r2SCAN+rVV10 run on tetragonal AgInGeS4 (space group I-4, No. 82) finished: K/μ = 2.65, longitudinal wave velocity = 3.63 km s⁻¹, sound velocity v_T (shear mode) = 1.82 km s⁻¹, Debye velocity = 2.04 km s⁻¹, Debye temperature = 210 K, lower limit of lattice thermal conductivity = 0.48 W/m-K
r2SCAN meta-GGA run on Ta2FeGa3 (space group P63/mmc) (remark: metallic, and in good metals electrons carry most of the heat) finished: K/μ = 1.70, longitudinal wave velocity = 5.20 km s⁻¹, sound velocity v_T (shear mode) = 2.98 km s⁻¹, Debye velocity = 3.32 km s⁻¹, Debye temperature = 404 K, lower limit of lattice thermal conductivity = 1.0 W/m-K
r2SCAN meta-GGA run on cubic WCr4Ga (space group F-43m, No. 216) (remark: metallic, and in good metals electrons carry most of the heat) finished: K/μ = 2.32, longitudinal wave velocity = 6.25 km s⁻¹, sound velocity v_T (shear mode) = 3.27 km s⁻¹, Debye velocity = 3.66 km s⁻¹, Debye temperature = 468 K, lower limit of lattice thermal conductivity = 1.3 W/m-K
r2SCAN meta-GGA run on rhombohedral HfNb3Co8 (space group R3m, No. 160) (remark: metallic, and in good metals electrons carry most of the heat) finished: K/μ = 2.29, longitudinal wave velocity = 5.71 km s⁻¹, sound velocity v_T (shear mode) = 3.00 km s⁻¹, Debye velocity = 3.35 km s⁻¹, Debye temperature = 423 K, lower limit of lattice thermal conductivity = 1.2 W/m-K
r2SCAN meta-GGA run on tetragonal Cu5ZnGa2 (space group P4/mmm, No. 123) (remark: metallic, and in good metals electrons carry most of the heat) finished: K/μ = 3.70, longitudinal wave velocity = 4.68 km s⁻¹, sound velocity v_T (shear mode) = 2.09 km s⁻¹, Debye velocity = 2.35 km s⁻¹, Debye temperature = 302 K, lower limit of lattice thermal conductivity = 0.92 W/m-K
r2SCAN meta-GGA run on tetragonal Sc5CoPd4 (space group P4/mmm, No. 123) (remark: metallic, and in good metals electrons carry most of the heat) finished: K/μ = 2.57, longitudinal wave velocity = 5.12 km s⁻¹, sound velocity v_T (shear mode) = 2.59 km s⁻¹, Debye velocity = 2.90 km s⁻¹, Debye temperature = 333 K, lower limit of lattice thermal conductivity = 0.85 W/m-K
r2SCAN meta-GGA run on tetragonal LaNiRhB2C (space group I-4m2, No. 119) (remark: metallic, and in good metals electrons carry most of the heat) finished: K/μ = 2.45, longitudinal wave velocity = 6.22 km s⁻¹, sound velocity v_T (shear mode) = 3.20 km s⁻¹, Debye velocity = 3.58 km s⁻¹, Debye temperature = 462 K, lower limit of lattice thermal conductivity = 1.3 W/m-K
r2SCAN+rVV10 run on BaSr3Ir2 (space group C2/m) (remark: metallic, and in good metals electrons carry most of the heat) finished: K/μ = 2.31, longitudinal wave velocity = 2.58 km s⁻¹, sound velocity v_T (shear mode) = 1.35 km s⁻¹, Debye velocity = 1.51 km s⁻¹, Debye temperature = 134 K, lower limit of lattice thermal conductivity = 0.26 W/m-K
r2SCAN meta-GGA run on monoclinic WP4 (space group C2/c, No. 15) (remark: metallic, and in good metals electrons carry most of the heat) finished: K/μ = 1.43, longitudinal wave velocity = 6.84 km s⁻¹, sound velocity v_T (shear mode) = 4.11 km s⁻¹, Debye velocity = 4.55 km s⁻¹, Debye temperature = 534 K, lower limit of lattice thermal conductivity = 1.3 W/m-K
r2SCAN meta-GGA run on rhombohedral LuCuO2 (space group R-3m, No. 166) finished: K/μ = 3.40, longitudinal wave velocity = 4.94 km s⁻¹, sound velocity v_T (shear mode) = 2.27 km s⁻¹, Debye velocity = 2.56 km s⁻¹, Debye temperature = 313 K, lower limit of lattice thermal conductivity = 0.89 W/m-K
r2SCAN meta-GGA run on orthorhombic NdRhGe (space group Pnma, No. 62) (remark: metallic, and in good metals electrons carry most of the heat) finished: K/μ = 2.78, longitudinal wave velocity = 4.17 km s⁻¹, sound velocity v_T (shear mode) = 2.06 km s⁻¹, Debye velocity = 2.31 km s⁻¹, Debye temperature = 254 K, lower limit of lattice thermal conductivity = 0.63 W/m-K
r2SCAN+rVV10 run on CsErS2 (space group P63/mmc) finished: K/μ = 1.66, longitudinal wave velocity = 4.05 km s⁻¹, sound velocity v_T (shear mode) = 2.34 km s⁻¹, Debye velocity = 2.60 km s⁻¹, Debye temperature = 255 K, lower limit of lattice thermal conductivity = 0.53 W/m-K
r2SCAN meta-GGA run on tetragonal MgSn4 (space group I4/mmm, No. 139) (remark: metallic, and in good metals electrons carry most of the heat) finished: K/μ = 2.23, longitudinal wave velocity = 3.55 km s⁻¹, sound velocity v_T (shear mode) = 1.88 km s⁻¹, Debye velocity = 2.10 km s⁻¹, Debye temperature = 203 K, lower limit of lattice thermal conductivity = 0.43 W/m-K
r2SCAN meta-GGA run on SrC8 (space group P6/mmm) (remark: metallic, and in good metals electrons carry most of the heat) finished: K/μ = 1.56, longitudinal wave velocity = 9.65 km s⁻¹, sound velocity v_T (shear mode) = 5.67 km s⁻¹, Debye velocity = 6.28 km s⁻¹, Debye temperature = 827 K, lower limit of lattice thermal conductivity = 2.3 W/m-K
r2SCAN meta-GGA run on La2Ni4As3P (space group P-4m2) (remark: metallic, and in good metals electrons carry most of the heat) finished: K/μ = 2.05, longitudinal wave velocity = 5.21 km s⁻¹, sound velocity v_T (shear mode) = 2.83 km s⁻¹, Debye velocity = 3.16 km s⁻¹, Debye temperature = 368 K, lower limit of lattice thermal conductivity = 0.93 W/m-K
r2SCAN meta-GGA run on monoclinic CuInHfS3 (space group P21/m, No. 11) finished: K/μ = 2.36, longitudinal wave velocity = 3.33 km s⁻¹, sound velocity v_T (shear mode) = 1.73 km s⁻¹, Debye velocity = 1.94 km s⁻¹, Debye temperature = 207 K, lower limit of lattice thermal conductivity = 0.48 W/m-K
r2SCAN meta-GGA run on trigonal Pt2AuSn6 (space group P-31m, No. 162) (remark: metallic, and in good metals electrons carry most of the heat) finished: K/μ = 5.47, longitudinal wave velocity = 3.21 km s⁻¹, sound velocity v_T (shear mode) = 1.23 km s⁻¹, Debye velocity = 1.39 km s⁻¹, Debye temperature = 142 K, lower limit of lattice thermal conductivity = 0.37 W/m-K
r2SCAN meta-GGA run on monoclinic Ca3P4O13 (space group C2/c, No. 15) finished: K/μ = 2.53, longitudinal wave velocity = 6.07 km s⁻¹, sound velocity v_T (shear mode) = 3.09 km s⁻¹, Debye velocity = 3.46 km s⁻¹, Debye temperature = 446 K, lower limit of lattice thermal conductivity = 1.3 W/m-K
r2SCAN+rVV10 run on monoclinic ordered Ba0.5Ca0.5LaTe2 (space group P2/m, No. 10) (remark: metallic, and in good metals electrons carry most of the heat) finished: K/μ = 1.90, longitudinal wave velocity = 3.76 km s⁻¹, sound velocity v_T (shear mode) = 2.09 km s⁻¹, Debye velocity = 2.33 km s⁻¹, Debye temperature = 211 K, lower limit of lattice thermal conductivity = 0.41 W/m-K
r2SCAN meta-GGA run on La4FeZn (space group C2/c) (remark: metallic, and in good metals electrons carry most of the heat) finished: K/μ = 2.38, longitudinal wave velocity = 2.74 km s⁻¹, sound velocity v_T (shear mode) = 1.42 km s⁻¹, Debye velocity = 1.59 km s⁻¹, Debye temperature = 153 K, lower limit of lattice thermal conductivity = 0.32 W/m-K
r2SCAN+rVV10 run on tetragonal Cs2TaSBr5 (space group I4mm, No. 107) finished: K/μ = 1.86, longitudinal wave velocity = 2.35 km s⁻¹, sound velocity v_T (shear mode) = 1.31 km s⁻¹, Debye velocity = 1.46 km s⁻¹, Debye temperature = 135 K, lower limit of lattice thermal conductivity = 0.27 W/m-K
r2SCAN meta-GGA run on TiPdSi (space group Pnma) (remark: metallic, and in good metals electrons carry most of the heat) finished: K/μ = 1.90, longitudinal wave velocity = 6.66 km s⁻¹, sound velocity v_T (shear mode) = 3.71 km s⁻¹, Debye velocity = 4.13 km s⁻¹, Debye temperature = 502 K, lower limit of lattice thermal conductivity = 1.3 W/m-K
r2SCAN+U run on BaLuCo4O7 (space group Pna21) finished: K/μ = 3.01, longitudinal wave velocity = 5.40 km s⁻¹, sound velocity v_T (shear mode) = 2.59 km s⁻¹, Debye velocity = 2.91 km s⁻¹, Debye temperature = 365 K, lower limit of lattice thermal conductivity = 1.0 W/m-K
r2SCAN meta-GGA run on CaGdO2 (space group R-3m) (remark: metallic, and in good metals electrons carry most of the heat) finished: K/μ = 1.65, longitudinal wave velocity = 6.01 km s⁻¹, sound velocity v_T (shear mode) = 3.48 km s⁻¹, Debye velocity = 3.86 km s⁻¹, Debye temperature = 476 K, lower limit of lattice thermal conductivity = 1.2 W/m-K